DFT results

We ran r2SCAN on monoclinic RhCo$_3$La$_8$ [Cm] and found that its ΔE$_{hull}$ is 143 meV atom⁻¹, its atomization energy per atom is 4.31 eV per atom, its DOS at E$_F$ is 0.73 per eV per atom, its band value of the electronic specific heat coefficient is 20.6 mJ/(mol K²) and its volumetric mass density is 5.80 g/cc.
When monoclinic Ga$_3$Nb$_2$Ge [C2/m] is calculated with r2SCAN, the ΔE$_{hull}$ is 90 meV atom⁻¹, the atomization energy per atom is 4.50 eV per atom, the DOS at E$_F$ is 0.41 per eV per atom, the band value of the electronic specific heat coefficient is 5.76 mJ/(mol K²) and the volumetric mass density is 7.60 g/cc.
We ran PBEsol+DMFT on tetragonal Ni$_9$Pt$_2$Co [P4/mmm] and found that its electronic specific-heat coefficient γ is 188.3 mJ/(mol K²).
Experimentally, Mn23C6 (Fm-3m) has a density of 7.53 g/cm³ (X-ray density). We ran r2SCAN on cubic Mn$_{23}$C$_6$ [Fm-3m] and found that its ΔE$_{hull}$ is 94 meV atom⁻¹, its atomization energy per atom is 4.12 eV per atom, its DOS at E$_F$ is 0.38 per eV per atom, its band value of the electronic specific heat coefficient is 25.8 mJ/(mol K²) and its volumetric mass density is 7.34 g/cc.